[DFT-LDA] α-W: longitudinal speed of sound = 5.28 km/s, transverse speed of sound = 2.85 km/s, Debye temperature = 380 K; vs experiment: longitudinal speed of sound = 5221 m/s (293 K, annealed), transverse speed of sound = 2890 m/s (298 K, annealed), Debye temperature = 310 K (3-layer polytype, calorimetric, fitted where Cm = half of 3R)
[r²SCAN+rVV10] amorphous 82.4SiO₂·8.8B₂O₃·8.8La₂O₃ (remark: a learned potential made the glass): longitudinal speed of sound = 5.26 km/s, transverse speed of sound = 3.02 km/s
[r²SCAN+rVV10] FeSi2 in Cmce: longitudinal speed of sound = 8.85 km/s, transverse speed of sound = 5.41 km/s, Debye temperature = 773 K; vs experiment: Debye temperature = 630 K (0 K, calorimetric, heat capacity)
[r²SCAN+rVV10] amorphous Si60La24B16 oxynitride with 45% N (remark: a learned potential made the glass): longitudinal speed of sound = 6.05 km/s, transverse speed of sound = 3.26 km/s